MACE-MPA-0 (machine-learned potential) gives 4H-strontium manganese trioxide [P63/mmc] (remark: not the ground state) a cell volume of 244.7 Å³ and a number of atoms in the cell of 20.

r²SCAN predicts that Sr2CoH5 [I4mm] has a cell volume of 204.8 Å³ and a number of atoms in the cell of 16.

r2SCAN+rVV10 gives C6H8O2N2S [P-1] a cell volume (38 atoms) of 360.2 Å³ and a volume per atom of 9.480 Å³.

HSE06 predicts that Lu2PdAg [P4/mmm] has a cell volume (4 atoms) of 86.55 Å³ and a volume per atom of 21.64 Å³.

r²SCAN gives AcNi2Ir3 [P6/mmm] a cell volume of 100.1 Å³ and a number of atoms in the cell of 6.

SevenNet-l3i5 (machine-learned potential) predicts that BaCoZn3 [Pm-3m] has a cell volume of 108.9 Å³ and a number of formula units Z of 1.

GFN1-xTB (tight binding) gives Ga4As3Bi [Pmm2] a cell volume (8 atoms) of 217.4 Å³.

GGA-PBEsol predicts that ordered MgSe0.2Te0.8 [I-4m2] has a cell volume (20 atoms) of 636.3 Å³.

r2SCAN+D3 predicts that Ba2Cu3O4Cl2 [I4/mmm] has a cell volume of 417.6 Å³ and a number of atoms in the cell of 22.

GGA-PBEsol predicts that Ti3Ag3Pt2 [R-3m] has a cell volume (hexagonal axes, 24 atoms) of 378.8 Å³.

r²SCAN predicts that WMo2VO8 [P2/m] has a cell volume (12 atoms) of 128.1 Å³ and a volume per atom of 10.67 Å³.

r²SCAN predicts that CrMo2Si [Ama2] has a cell volume (Z = 4) of 216.7 Å³.

LAK gives Hf3VC4 [Pm-3m] a cell volume (8 atoms) of 95.06 Å³.

r²SCAN predicts that CaEu3N2H2 [Cm] has a cell volume (16 atoms) of 271.8 Å³.

PET-MAD-S 1.6 (machine-learned potential) gives ordered In0.5Ga0.5P [Pmc21] a cell volume of 182.8 Å³ and a number of atoms in the cell of 8.

MACE-MPA-0 (machine-learned potential) predicts that CuAlSn2O6 [R3] has a cell volume (hexagonal axes) of 339.3 Å³ and a number of atoms in the cell of 30.

r²SCAN predicts that Ba2CuPdSn6 [Amm2] has a cell volume (Z = 2) of 542.4 Å³ and a volume per atom of 27.12 Å³.

PBE+D3(BJ) predicts that NaInCl4 [R-3m] has a cell volume (hexagonal axes) of 432.1 Å³ and a number of formula units Z of 3.

HSE06 gives RhNi2Mg3 [P4/mmm] a cell volume of 84.48 Å³ and a number of atoms in the cell of 6.

r²SCAN predicts that SrOsRhP2 [I-4m2] has a cell volume (Z = 2) of 187.5 Å³.

GGA-PBEsol predicts that Pt3Al [I4/mcm] has a cell volume of 232.7 Å³ and a number of atoms in the cell of 16.

GGA-PBE gives cubic perovskite YAlO3 [Pm-3m] a cell volume (Z = 1) of 51.19 Å³.

r²SCAN predicts that CuGeSbSe [R3m] has a cell volume (hexagonal axes) of 293.5 Å³ and a number of atoms in the cell of 12.

GGA-PBE predicts that sodium tetrathiovanadate [P-421c] has a cell volume of 360.6 Å³ and a number of formula units Z of 2.